Simulation summary

Formula  Symmetry  Theory  Energy above the ground-state hull [meV/atom]  Crystal binding energy relative to isolated atoms [eV atom⁻¹]  Crystal density [g cm⁻³]
Y2Ti2O5Se2  I4/mmm  r²SCAN  0.0  6.46  4.88